Computed values

PBEsol predicts that LiSbS (P21/m, #11) (remark: without LO-TO splitting) has a highest zone-center phonon of 399 cm-1.
HSE06 predicts that ScGaN2 (P1) (remark: doubtful: it includes the strain energy of another functional's geometry) has an energy of mixing from GaN and ScN in the F-43m structure of 68.41 meV/atom.
r²SCAN with HSE06 band edges predicts that N on the O site in barium zinc oxide (BaZnO2) (P3121, #152) has an emission width at 300 K (hole capture at charge -1) of 0.50 eV.
HSE06 + spin-orbit coupling gives electrons in ScSbS3 (P21/m) a Seebeck coefficient at 600 K (doping 1e+18 per cm³) of -591 μV/K, a Seebeck coefficient at 600 K (doping 1e+19 per cm³) of -393 μV/K, a Seebeck coefficient at 600 K (doping 1e+20 per cm³) of -201 μV/K and a Seebeck coefficient at 600 K (doping 1e+21 per cm³) of -51 μV/K.
HISS gives LiZn2ScSe4 (I-42m, #121) a calculated band gap of 3.6 eV.
r2SCAN predicts that SrMgZnSn2 (P4/nmm, #129) has a shear modulus of 29.2 GPa, a Young's modulus of 73.0 GPa, a Poisson ratio of 0.25, a density of 5.29 g/cm³, a hydrostatic bulk modulus of 48.3 GPa and a universal anisotropy index of 0.29.
PBEsol predicts that SrCaY2Au4Zn4 (C2/m) (-1.2% biaxial strain in the (001) plane) has a lowest optical phonon at the zone centre (negative if imaginary) of 41.81 cm⁻¹.
r²SCAN+rVV10 with HSE06 band edges predicts that the AlInN2(010) [wurtzite (10-10)]/BiTaO4(010) heterojunction has a valence offset (film less substrate) of 0.183 eV and a conduction offset (film less substrate) of -1.52 eV.
r²SCAN+rVV10 gives HfSn4Se7Te3 (P3m1) a density of states within about 0.4 eV of the Fermi level of 0.201 states/eV per atom.
r²SCAN+U predicts that Mn2HfWO8 (Cmmm, #65) has a highest phonon frequency of 815 cm-1, a mean phonon frequency of 375 cm-1, a Debye temperature of the mean phonon frequency of 720 K, a widest phonon gap of 12 cm-1, a zero point energy of 69.8 meV/atom and an isochoric specific heat at 298 K of 0.373 J/(g K).
r²SCAN+rVV10 predicts that HfSnTe4 (Cmc21, #36) (remark: without LO-TO splitting) has a highest zone-center phonon of 207 cm-1.
r2SCAN gives Mg5Pt (Cmcm, #63) a volume of 21 Å³/atom.
r2SCAN predicts that Sr2MgAlN3 (P21) has a magnetic moment of 0.0 μB/atom.
r²SCAN+U gives Ca3Co2Te2O12 (P1, #1) a magnetic moment of 0.0 μB/atom.
HSE06 predicts that W 4f7/2 in Y6WO12 (R-3, #148) has a binding energy from the valence band top of 32.90 eV.
r2SCAN gives D011 nickel trialuminide a states at the Fermi level per eV per atom of its element (Ni 3d) of 0.23 and a states at the Fermi level per eV per atom of its element (Al 3p) of 0.19.
r2SCAN predicts that Zn3Ga2Al3 (Immm, #71) has an electrons per atom (filled shells, Al 3p) of 2.5 and a band centre from the Fermi level (filled shells, Al 3p) of -4.52 eV.
r2SCAN predicts that Cs2Pt(SeO3)2 (C2/m, #12) has an energy above hull of 74 meV/atom, a cohesive energy of 3.80 eV/atom, a density of 4.97 g/cm³ and a formation energy with spin-orbit coupling of -1.143 eV/atom.
r2SCAN gives LaNiPdAs2 (P4/nmm, #129) a unscreened plasma energy of free electrons of 3.68 eV, a least unscreened plasma energy over polarisations of 2.87 eV, a lowest plasmon of 15.57 eV, a sunlight absorbed by an opaque piece of 47 %, a daylight through a 10 nm film of 33 % and a width of hyperbolic range of 0.00 eV.
r²SCAN with HSE06 band edges predicts that F on the O site in YBiO3 (Pnma, #62) (site 8d at 0.18 0.57 0.66) has a unpaired electrons (charge +1) of 0.00, a unpaired electrons (charge 0) of 1 and a unpaired electrons (charge -1) of 0.00.
r²SCAN + spin-orbit coupling gives free carriers (electrons) in CuAu-ordered In0.5Ga0.5P (P-4m2, #115) a highest power factor over relaxation time (with a coefficient of at least 100 microvolt per K, 300 K) of 2.8 ×10¹⁰ W/(m K² s) and a highest power factor over relaxation time (with a coefficient of at least 100 microvolt per K, 600 K) of 18 ×10¹⁰ W/(m K² s).
r²SCAN+rVV10 gives ilmenite-type CaSnO3(0001) deposited on Xe(111) a work of separation of 0.212 J/m², a shortest distance across of 3.41 Å and an interface dipole of 0.104 eV.
LDA gives a neutral N vacancy in U2AsN2 (P-3m1) (30-atom cell) a density of states within about 0.4 eV of the Fermi level of 1.994 states/eV per atom, a spin polarisation near the Fermi level of 45.28 %, a net spin moment of the cell of 14.9 μB and a largest spin moment on one atom of 1.107 μB.
r2SCAN predicts that Ag5Mg3F12 (P-62m, #189) has a mean phonon frequency of 224 cm-1, a Debye temperature of the mean phonon frequency of 429 K, a widest phonon gap of 0 cm-1, a zero point energy of 41.6 meV/atom and an isochoric specific heat at 298 K of 0.527 J/(g K).
r2SCAN gives the (001) surface of Ba3Sb2O6 (P-1) (ending in Ba over Sb) a surface energy of 0.2 J/m2.
PBEsol predicts that the (10-10) Sr2LaAg6 surface (P6/mmm, #191) (21.3 Å film) (remark: doubtful) has a density of states within about 0.2 eV of the Fermi level of 0.526 states/eV per atom.
r²SCAN+rVV10 gives Sn3As2Te2S4 (R-3m) a formation energy of -0.3 eV/atom.
r²SCAN+rVV10 gives the (110) surface of AgZn2InSe4 (I-42m) a surface energy of 0.5 J/m2.
r²SCAN+rVV10 with HSE06 band edges gives Eu on the Sn site in ilmenite TiSnO3 a transition level below conduction band (+1/0) of 1.84 eV.
r2SCAN predicts that Rb2TlGa3F12 (R-3m, #166) has an electron density of states mass of 2.9 m_e, an effective density of conduction states at 300 K of 1.3e+20 per cm³, a distance to the next conduction band of 1.46 eV, a hole mass of 7.9 m_e, a hole density of states mass of 17 m_e and an effective density of valence states at 300 K of 1.7e+21 per cm³.
r²SCAN+U gives La2MnO5 (P21/c) a gap slope with pressure of -4.0 meV/GPa, a calculated gap slope with log volume of 0.50 eV, a calculated least direct gap slope with log volume of 0.50 eV, a log moment slope with log volume of 0.32 and a hydrostatic bulk modulus of 128 GPa.
r2SCAN predicts that Sc2Ir5GaB2 (P4/mbm) has a volume of 13 Å³/atom.